crystal & space group & method & result \\
\hline
HfNbSe4 & C2/m & r²SCAN+rVV10 & electric field gradient Vzz at Hf -11.5 ×10²¹ V/m²; η of the EFG at Hf 0.33; magnitude of e²qQ/h at the Hf site 940 MHz; highest Hf NQR frequency 199 MHz; electric field gradient Vzz at Nb -5.80 ×10²¹ V/m²; η of the EFG at Nb 0.36 \\
RhPdZn2 & P4/mmm, no. 123 & DFT (r2SCAN) & electric field gradient Vzz at Zn 1.95 ×10²¹ V/m²; η of the EFG at Zn 0.78; magnitude of e²qQ/h at the Zn site 5.76 MHz; highest Zn NQR frequency 1.58 MHz \\
Y12Co6Ag & Im-3, no. 204 & DFT (r2SCAN) & electric field gradient Vzz at Y -4.61 ×10²¹ V/m²; electric field gradient Vzz at Co 5.04 ×10²¹ V/m²; η of the EFG at Co 0.76; magnitude of e²qQ/h at the Co site 51.2 MHz; highest Co NQR frequency 10.3 MHz \\
MgAgSn & I4/mmm, no. 139 & DFT (r2SCAN) & electric field gradient Vzz at Sn -4.33 ×10²¹ V/m²; η of the EFG at Sn 0.00 \\
RbZn2AsH2 & Cmcm, no. 63 & DFT (r2SCAN) & electric field gradient Vzz at H -0.49 ×10²¹ V/m²; η of the EFG at H 0.32; magnitude of e²qQ/h at the H site 0.034 MHz; highest H NQR frequency 0.028 MHz \\
CsK2Na3Cl6 & C2/m, no. 12 & r²SCAN+rVV10 & electric field gradient Vzz at Cs -9.35 ×10²¹ V/m²; η of the EFG at Cs 0.55; magnitude of e²qQ/h at the Cs site 0.775 MHz; highest Cs NQR frequency 0.161 MHz; electric field gradient Vzz at K -1.48 ×10²¹ V/m²; η of the EFG at K 0.32 \\
HgIn2S4 thiospinel & - & DFT (r2SCAN) & electric field gradient Vzz at Hg 0.00 ×10²¹ V/m²; electric field gradient Vzz at In -2.07 ×10²¹ V/m²; η of the EFG at In 0.00; magnitude of e²qQ/h at the In site 38.6 MHz; highest In NQR frequency 6.43 MHz; electric field gradient Vzz at S 4.63 ×10²¹ V/m² \\
Y2ScZrP4 & P2/m, no. 10 & DFT (r2SCAN) & electric field gradient Vzz at Sc 0.37 ×10²¹ V/m²; η of the EFG at Sc 0.74; magnitude of e²qQ/h at the Sc site 1.98 MHz; highest Sc NQR frequency 0.400 MHz; electric field gradient Vzz at Zr 1.06 ×10²¹ V/m²; η of the EFG at Zr 0.46 \\
ScFeCo2Sb2 & Pmn21, no. 31 & DFT (r2SCAN) & electric field gradient Vzz at Sc 0.87 ×10²¹ V/m²; η of the EFG at Sc 0.39; magnitude of e²qQ/h at the Sc site 4.61 MHz; highest Sc NQR frequency 0.971 MHz; electric field gradient Vzz at Fe 0.59 ×10²¹ V/m²; η of the EFG at Fe 0.27 \\
CaPdAuGe & P4/nmm & DFT (r2SCAN) & electric field gradient Vzz at Ca -0.71 ×10²¹ V/m²; η of the EFG at Ca 0.00; magnitude of e²qQ/h at the Ca site 0.703 MHz; highest Ca NQR frequency 0.151 MHz; electric field gradient Vzz at Pd 1.13 ×10²¹ V/m²; η of the EFG at Pd 0.00 \\
ordered Ba0.75Sr0.25MoO4 & P1, no. 1 & DFT (r2SCAN) & electric field gradient Vzz at Sr -2.38 ×10²¹ V/m²; η of the EFG at Sr 0.19; magnitude of e²qQ/h at the Sr site 17.6 MHz; highest Sr NQR frequency 2.92 MHz \\
KGdAuSe3 & Cmcm, no. 63 & r²SCAN+rVV10 & electric field gradient Vzz at K 0.06 ×10²¹ V/m²; η of the EFG at K 0.79; magnitude of e²qQ/h at the K site 0.083 MHz; highest K NQR frequency 0.045 MHz; electric field gradient Vzz at Gd 5.70 ×10²¹ V/m²; η of the EFG at Gd 0.43 \\
Pd6Cu5Bi & Cmmm, no. 65 & DFT (r2SCAN) & electric field gradient Vzz at Bi -20.3 ×10²¹ V/m²; η of the EFG at Bi 0.05; magnitude of e²qQ/h at the Bi site 207 MHz; highest Bi NQR frequency 34.5 MHz \\
La2PdGa3 & Fmmm & DFT (r2SCAN) & electric field gradient Vzz at Pd 19.1 ×10²¹ V/m²; η of the EFG at Pd 0.06; magnitude of e²qQ/h at the Pd site 304 MHz; highest Pd NQR frequency 91.1 MHz \\
MgInAlS4 & I-4, no. 82 & DFT (r2SCAN) & electric field gradient Vzz at Mg 0.32 ×10²¹ V/m²; η of the EFG at Mg 0.00; magnitude of e²qQ/h at the Mg site 1.55 MHz; highest Mg NQR frequency 0.464 MHz; electric field gradient Vzz at In 1.51 ×10²¹ V/m²; η of the EFG at In 0.00 \\
KScSn2Cl8 & P-1, no. 2 & r²SCAN+rVV10 & electric field gradient Vzz at K -1.89 ×10²¹ V/m²; η of the EFG at K 0.25; magnitude of e²qQ/h at the K site 2.75 MHz; highest K NQR frequency 1.39 MHz; electric field gradient Vzz at Sc 2.32 ×10²¹ V/m²; η of the EFG at Sc 0.69 \\
CaRuSi3 & I4mm, no. 107 & DFT (r2SCAN) & electric field gradient Vzz at Ca 1.32 ×10²¹ V/m²; η of the EFG at Ca 0.00; magnitude of e²qQ/h at the Ca site 1.30 MHz; highest Ca NQR frequency 0.279 MHz; electric field gradient Vzz at Ru -3.56 ×10²¹ V/m²; η of the EFG at Ru 0.00 \\
Hf3Ge2 & P4/mbm, no. 127 & DFT (r2SCAN) & electric field gradient Vzz at Ge 7.02 ×10²¹ V/m²; η of the EFG at Ge 0.15; magnitude of e²qQ/h at the Ge site 33.3 MHz; highest Ge NQR frequency 5.53 MHz \\
SrAu2In & P63/mmc, no. 194 & DFT (r2SCAN) & electric field gradient Vzz at Sr -2.68 ×10²¹ V/m²; η of the EFG at Sr 0.00; magnitude of e²qQ/h at the Sr site 19.8 MHz; highest Sr NQR frequency 3.29 MHz; electric field gradient Vzz at In 14.9 ×10²¹ V/m²; η of the EFG at In 0.00 \\
Mg4ZrRh5 & P4/mmm, no. 123 & DFT (r2SCAN) & electric field gradient Vzz at Zr 1.04 ×10²¹ V/m²; η of the EFG at Zr 0.00; magnitude of e²qQ/h at the Zr site 4.43 MHz; highest Zr NQR frequency 1.33 MHz \\
MoPdPt6 & P4/mmm, no. 123 & DFT (r2SCAN) & electric field gradient Vzz at Mo 1.27 ×10²¹ V/m²; η of the EFG at Mo 0.00; magnitude of e²qQ/h at the Mo site 0.673 MHz; highest Mo NQR frequency 0.202 MHz; η of the EFG at Pd 0.00 \\
RbVO2(HPO4) & Pbca & DFT (r2SCAN) & electric field gradient Vzz at Rb 3.06 ×10²¹ V/m²; η of the EFG at Rb 0.90; magnitude of e²qQ/h at the Rb site 9.87 MHz; highest Rb NQR frequency 5.56 MHz; electric field gradient Vzz at V -5.97 ×10²¹ V/m²; η of the EFG at V 0.41 \\
Sb(SH)S & Pnma, no. 62 & r²SCAN+rVV10 & electric field gradient Vzz at Sb -23.7 ×10²¹ V/m²; η of the EFG at Sb 0.05; magnitude of e²qQ/h at the Sb site 312 MHz; highest Sb NQR frequency 93.4 MHz; electric field gradient Vzz at H 2.09 ×10²¹ V/m²; η of the EFG at H 0.01 \\
Y3Ti2Al9 & Immm, no. 71 & DFT (r2SCAN) & electric field gradient Vzz at Ti 3.45 ×10²¹ V/m²; η of the EFG at Ti 0.80; magnitude of e²qQ/h at the Ti site 20.6 MHz; highest Ti NQR frequency 4.12 MHz \\